First-principles data

the OsRe₃ZrY (112̄0) surface (P6₃mc, hexagonal) was studied in DFT-r2SCAN, where its E_surf equals 2.61 J/m^2.
the Nb₁₉Ge₅ (116) surface (Pmmm, orthorhombic) was studied in DFT-r2SCAN, where its E_surf equals 2.15 J/m^2.
the MoWGe₂ (112̄0) surface (P6̄m2, hexagonal) (7.9 Å thick layer) was studied in PET-OMAD-S (machine-learned potential), where its E_surf equals 2.43 J/m^2.
Within DFT-r2SCAN, the AlB2-type HfB₂ (0001) surface is found to have an E_surf of 4.13 J/m^2.
the Zr₅NaN₇ (001) surface (Cmcm, orthorhombic) was studied in DFT-r2SCAN, where its E_surf equals 1.48 J/m^2.
Within DFT-r2SCAN, the In₃Ag₂ (011̄1) surface (P3̄m1, trigonal) (remark: perhaps lowered by a distortion) is found to have an E_surf of 0.49 J/m^2.
the HoHSe (0001) surface (P6̄m2, hexagonal) (outermost layer half a layer of Se, subsurface HoH) was studied in DFT-r2SCAN, where its E_surf equals 1.28 J/m^2.
Within DFT-r2SCAN, the CuTmSi (101̄2) surface (P6₃/mmc, hexagonal) (outermost layer CuSi, subsurface 2 Tm) is found to have an E_surf of 1.42 J/m^2.
Within DFT-r2SCAN, the CuPd₂Ti (100) surface (Pmmn, orthorhombic) is found to have an E_surf of 1.72 J/m^2.
Within DFT-r2SCAN, the ZnBaGe (202̄3) surface (P6₃/mmc, hexagonal) is found to have an E_surf of 0.76 J/m^2.
the Be₂MgSe₃ (100) surface (Cmc2₁, orthorhombic) was studied in DFT-r2SCAN, where its E_surf equals 0.41 J/m^2.
Within r2SCAN+U+rVV10, the MoO₃ (112̄0) surface (P6₃/m, hexagonal) is found to have an E_surf of 0.44 J/m^2.
The (201) surface of Sc5ZrC4 (C2/m) was studied in DFT-r2SCAN, where its E_surf equals 1.57 J/m^2.
The (11-20) surface of BaCaS2 (P63/mmc) (4.2 Å film) was studied in DFT-r2SCAN, where its E_surf equals 0.59 J/m^2.
Within DFT-r2SCAN, the Zn₃Pt₅ (010) surface (Cmmm, orthorhombic) is found to have an E_surf of 1.78 J/m^2.
the Sb₂O₃ (331) surface (Fd3̄m, cubic) was studied in DFT-r2SCAN, where its E_surf equals 0.11 J/m^2.
Within r2SCAN+rVV10, the NaKSb₂Se₄ (010) surface (P1̄, triclinic) is found to have an E_surf of 0.20 J/m^2.
Within r2SCAN+rVV10, the (001) surface of Pd3AgBi (P21/m) is found to have an E_surf of 1.33 J/m^2.
The (110) surface of Sc5AuAl4 (P4/mmm) (4.8 Å film) was studied in PET-OMAD-S (machine-learned potential), where its E_surf equals 1.34 J/m^2.
the Pd₆Te (0001) surface (R3̄m, rhombohedral) (outermost layer half a layer of Te, subsurface Pd) was studied in DFT-r2SCAN, where its E_surf equals 1.00 J/m^2.
the Cr₂FeS₄ (010) surface (C2/m, monoclinic) (4.7 Å thick layer) was studied in DFT-PBEsol, where its E_surf equals 0.95 J/m^2.
the Nb₄P₃ (110) surface (I4̄3d, cubic) was studied in DFT-r2SCAN, where its E_surf equals 1.92 J/m^2.
the Au₁₁Sr₃ (001) surface (Immm, orthorhombic) was studied in DFT-r2SCAN, where its E_surf equals 0.78 J/m^2.
Within MACE-MPA-0 (machine-learned potential), the Cu₂Ba₂O₃ (100) surface (C2/m, monoclinic) (12.9 Å thick layer) is found to have an E_surf of 0.54 J/m^2.
Within DFT-HSE06, the Cu₃CoTi₄ (100) surface (I4mm, tetragonal) (8.6 Å thick layer) (remark: doubtful: it includes the strain energy of another functional's geometry) is found to have an E_surf of 1.85 J/m^2.
Within DFT-r2SCAN, the Cd₄Ho (100) surface (Imma, orthorhombic) is found to have an E_surf of 0.83 J/m^2.
Within DFT-r2SCAN, the W₂Ta₂TiB₄C₃ (112̄0) surface (P6̄m2, hexagonal) is found to have an E_surf of 3.63 J/m^2.
Within DFT-r2SCAN, the TaSiAs (101) surface (Pnma, orthorhombic) is found to have an E_surf of 1.50 J/m^2.
The (1-20) surface of Y4Zr3O12 (P-1) was studied in DFT-r2SCAN, where its E_surf equals 1.10 J/m^2.
the Al₂CaGe₂O₈ (101̄1) surface (P3̄, trigonal) was studied in DFT-r2SCAN, where its E_surf equals 0.94 J/m^2.
Within MEAM (force field), the FeMn₂ (100) surface (C2/m, monoclinic) (13.0 Å thick layer) is found to have an E_surf of 1.66 J/m^2.
The (100) surface of MgZn2S2Se (Imm2) (3.9 Å film) was studied in DFT-HSE06, where its E_surf equals 0.36 J/m^2.